| Crystal | Space group | Method | Elastic constant C11 [GPa] | Elastic constant C12 [GPa] | Elastic constant C13 [GPa] | Elastic constant C22 [GPa] | Elastic constant C23 [GPa] | Elastic constant C33 [GPa] |
|---|---|---|---|---|---|---|---|---|
| LaIr2Ga3 | Cmcm | r2SCAN meta-GGA | 161 | 115 | 88.5 | 214 | 86.1 | 288 |